According to r²SCAN+rVV10, a-Zr0.72Lu0.15Si0.13O1.925 (remark: a learned potential made the glass) has a density of 5.651 g/cm³, a Young's modulus of 122.730 GPa, a mean coordination of the cations of 6.156, a mean bond length of 2.107 Å and a formation energy of -3.581 eV/atom.

At the r²SCAN level, Ce2H4Se (space group No. 166) shows a density of 5.85 g/cm³ and a cohesive energy of 3.92 eV/atom.

According to r²SCAN, CuCo3Zr8 (space group No. 21) has a density of 7.22 g/cm³.

According to r²SCAN, AlRb2F5 (space group No. 123) has a density of 3.37 g/cm³, an energy above competing phases of -7 meV/atom and a cohesive energy of 4.70 eV/atom.

According to r²SCAN, InFe4Hf (space group No. 216) has a density of 9.89 g/cm³.

At the PBEsol level, orthorhombic SrPbO3 (space group Pnma) shows a density of 7.75 g/cm³ and an energy above competing phases of -9 meV/atom. In the lab, it shows a density of 7.828 g/cm³ (perovskite, from unit-cell volume).

According to r²SCAN+rVV10, a-Ti0.64Nb0.22Hf0.14O2.11 (remark: a learned potential made the glass) has a density of 4.913 g/cm³, a Young's modulus of 116.169 GPa, a mean coordination of the cations of 5.798, a mean bond length of 1.972 Å and a formation energy of -3.241 eV/atom.

At the r²SCAN+U level, V3MnO6 (space group No. 1) shows a density of 4.88 g/cm³ and an energy above competing phases of 34 meV/atom.

According to r²SCAN+rVV10, a-Hf0.57Ti0.23Mg0.2O1.8 (remark: a learned potential made the glass) has a density of 7.29 g/cm³.

According to r²SCAN+rVV10, SnTiSb (space group No. 70) has a density of 7.40 g/cm³, an energy above competing phases of 14 meV/atom, a cohesive energy of 4.10 eV/atom and a states at Fermi level of 0.51 per eV per atom.

At the r²SCAN level, Yb2GeS4 (space group No. 11) shows a density of 5.81 g/cm³.

At the r²SCAN level, In3Na2Cl5 (space group No. 12) shows a density of 3.406 g/cm³, a mean distance to the nearest neighbour of 2.861 Å, a lattice constant b of 4.196 Å, a β of the conventional cell of 120.4 ° and a mean distance from Cl to its 6 nearest neighbours of 3.048 Å.

At the r²SCAN level, Hg3Nb13N12 (space group P-6m2) shows a density of 9.44 g/cm³, an energy above competing phases of 234 meV/atom, a cohesive energy of 6.00 eV/atom and a states at Fermi level of 0.41 per eV per atom.

At the r²SCAN level, cubic CaTiO3 (space group Pm-3m) shows a density of 3.95 g/cm³, an energy above competing phases of 66 meV/atom and a cohesive energy of 6.43 eV/atom. In the lab, CaTiO3 (orthorhombic phase II, Pnma) shows a density of 4.1 g/cm³ (298 K).

According to r²SCAN, Rb3Ga2As2 (space group Immm) has a density of 3.99 g/cm³, an energy above competing phases of -4 meV/atom, a cohesive energy of 2.47 eV/atom and a states at Fermi level of 0.34 per eV per atom.

According to r²SCAN+rVV10, TcClF3 (space group No. 2) has a density of 3.88 g/cm³ and a cohesive energy of 4.11 eV/atom.